DFT results

| Compound | Space group | Theory | Result |
|---|---|---|---|
| MnFeGa2 | P4/mmm | r²SCAN | total spin moment 0.00 μB/formula unit |
| wulfenite (lead molybdenum oxide) | I41/a | r²SCAN | magnetic moment per formula unit 0.00 μB |